Calculated properties

Crystal & Symmetry & Theory & Result \\
\hline
oP10-chromium tetraboride & - & r²SCAN+rVV10 & unit cell volume 72.70 Å³; number of atoms in the cell 10 \\
C$_{3}$Ta$_{2}$Zr & P4/nmm & DFT-HSE06 & unit cell volume (Z = 2) 138.9 Å³ \\
lithium triniobate & P2$_{1}$/c & MACE-MPA-0 (machine-learned potential) & unit cell volume 584.3 Å³; number of atoms in the cell 48 \\
HfNbSi2 & P4/mbm & DFT-r2SCAN & unit cell volume 521.6 Å³; number of atoms in the cell 32; volume per atom 16.30 Å³ \\
zero-dimensional perovskite Cs4PbBr6 & R-3c & DFT (LDA) & unit cell volume (hexagonal axes, 66 atoms) 2542 Å³; volume per atom 38.51 Å³ \\
InLa$_{3}$S$_{6}$ & R3 & DFT-r2SCAN & unit cell volume (hexagonal axes, Z = 3) 830.3 Å³ \\
ZrTiNi6 & Cmmm & DFT-HSE06 & unit cell volume 194.0 Å³; number of atoms in the cell 16 \\
Cl$_{5}$Fr$_{2}$NbSe & I4mm & DFT-PBEsol & unit cell volume 572.8 Å³; number of atoms in the cell 18 \\
L12 triuranium silicide & - & DFT-PBEsol & unit cell volume (Z = 1) 73.84 Å³; volume per atom 18.46 Å³ \\
As$_{2}$Ga$_{3}$Sb & Imm2 & MACE-MPA-0 (machine-learned potential) & unit cell volume 307.2 Å³; number of formula units Z 2 \\
P$_{2}$PbPd$_{7}$ & I4/mmm & PET-OMat-S (machine-learned potential) & unit cell volume (20 atoms) 325.4 Å³ \\
BaNiSn$_{3}$ & I4mm & DFT-r2SCAN & unit cell volume 256.5 Å³; number of formula units Z 2; volume per atom 25.65 Å³ \\
C$_{2}$CoNaO$_{6}$ & R$\bar{3}$ & DFT-r2SCAN & unit cell volume (hexagonal axes) 288.6 Å³; number of atoms in the cell 30 \\
HgMo$_{3}$Se$_{6}$ & P$\bar{6}$m2 & r²SCAN+rVV10 & unit cell volume 213.5 Å³; number of atoms in the cell 10 \\
HfSi$_{4}$Ti$_{2}$Zr & Pm & MACE-MPA-0 (machine-learned potential) & unit cell volume (8 atoms) 129.3 Å³ \\
CoCr & P4/mmm & DFT-PBEsol & unit cell volume 20.83 Å³; number of atoms in the cell 2; volume per atom 10.42 Å³ \\
K$_{2}$NbO$_{6}$Ta & P4/mmm & DFT-PBE & unit cell volume 130.5 Å³; number of formula units Z 1 \\
C$_{2}$HfTi & Pmmn & DFT-PBE & unit cell volume 91.44 Å³; number of atoms in the cell 8 \\
CoPZr$_{2}$ & P2$_{1}$/m & DFT-r2SCAN & unit cell volume 133.5 Å³; number of formula units Z 2 \\
K$_{4}$SSe & C2/m & rVV10 & unit cell volume 360.1 Å³; number of formula units Z 2 \\
Sr3Zn4Si2 & C2/m & WC & unit cell volume (18 atoms) 421.6 Å³; volume per atom 23.42 Å³ \\
C$_{20}$H$_{14}$F$_{4}$I$_{2}$N$_{2}$O$_{4}$ & P$\bar{1}$ & r²SCAN+rVV10 & unit cell volume 522.6 Å³; number of atoms in the cell 46 \\
KNa2TiF6 & P1 & r²SCAN+U & unit cell volume (Z = 1) 147.8 Å³ \\
BaPdZn$_{2}$ & R3m & HISS & unit cell volume (hexagonal axes, 12 atoms) 299.2 Å³; volume per atom 24.93 Å³ \\
cubic germanium monotelluride & - & r²SCAN+rVV10 & unit cell volume (8 atoms) 209.6 Å³ \\
Br$_{4}$RaSr & R$\bar{3}$m & r²SCAN+D4 & unit cell volume (hexagonal axes) 666.4 Å³; number of atoms in the cell 18 \\
Ge3SiO8 & C2/m & DFT-PBEsol & unit cell volume 216.4 Å³; number of formula units Z 2; volume per atom 9.015 Å³ \\
Cu$_{3}$Zn & P$\bar{6}$m2 & PET-OMAD-S (machine-learned potential) & unit cell volume (4 atoms) 47.44 Å³ \\
HfZr3N2 & P-3m1 & DFT-r2SCAN & unit cell volume 193.6 Å³; number of formula units Z 2; volume per atom 16.13 Å³ \\
TlInB2O6 & R-3 & MACE-MPA-0 (machine-learned potential) & unit cell volume (hexagonal axes, 30 atoms) 342.7 Å³; volume per atom 11.42 Å³ \\
BGa$_{3}$N$_{2}$P$_{2}$ & P$\bar{4}$m2 & vdW-DF-C09 & unit cell volume 109.5 Å³; number of formula units Z 1 \\
MoCu3Te4 & P-43m & PET-OMat-S (machine-learned potential) & unit cell volume (Z = 1) 207.2 Å³ \\